| Formula | Space group | Functional | Remark | Result |
|---|---|---|---|---|
| CuHo2Si4O12 | P-1, no. 2 | r²SCAN | - | unit cell volume (19 atoms) 230.5 Å³ |
| tungsten mononitride | P63mc, no. 186 | PET-OMAD-S (machine-learned potential) | - | cell volume (4 atoms) 45.97 Å³ |
| cubic cadmium(II) selenide | F-43m, no. 216 | PBEsol | - | volume of the conventional unit cell (Z = 4) 225.9 Å³ |
| Bi3Ba6N2 | I4/mmm, no. 139 | HSE06 | doubtful: it relaxed to a cell whose proportions differ from the given one's by over 8% | volume of the conventional unit cell 826.8 Å³; number of formula units Z 2 |
| IrMo2Nb | Ama2, no. 40 | r²SCAN | - | unit-cell volume 254.0 Å³; number of formula units Z 4 |
| ordered LiMg0.5Zn0.5N | R3m, no. 160 | BEEF-vdW | - | conventional cell volume (hexagonal axes, 18 atoms) 184.8 Å³ |
| Sn8AgPd2 | C2/m, no. 12 | PET-OMAD-S (machine-learned potential) | - | unit cell volume 513.2 Å³; number of formula units Z 2 |
| ordered HgS0.5Te0.5 | P3m1, no. 156 | PET-OMat-S (machine-learned potential) | - | volume of the conventional unit cell (4 atoms) 127.6 Å³ |
| Dy2PdCu | P21/m | r²SCAN | - | unit-cell volume (Z = 2) 172.6 Å³; volume per atom 21.58 Å³ |
| AlYB2O6 | R-3, no. 148 | HSE06 | - | unit cell volume (hexagonal axes) 291.4 Å³; number of atoms in the cell 30; volume per atom 9.712 Å³ |
| In3N2As | I4/mmm, no. 139 | r²SCAN | - | cell volume (Z = 2) 197.1 Å³ |
| CuSrO2 | Cmcm, no. 63 | PBEsol | - | conventional cell volume (16 atoms) 225.5 Å³ |